With r2SCAN with HSE06 band edges, we obtain for Al2Si2O7 (C2/m, no. 12) (remark: only lower bounds; The perfect crystal gains by a distortion that a defect or a carrier set off in another calculation, so it is probably unstable at 0 K, and these numbers are for the undistorted form) an n-type pinning energy below the conduction band minimum of 2.09 eV.
With r2SCAN with HSE06 band edges, we obtain for LiGeSe2 (P-1, no. 2) (remark: only lower bounds) an n-type pinning energy below the conduction band minimum of 0.42 eV.